DD-RSH-CAM predicts that P_i in GaAs has a (0/-1) thermodynamic transition level above the valence band edge of 1.03 eV and a (0/-1) thermodynamic transition level below the conduction band edge of 0.50 eV.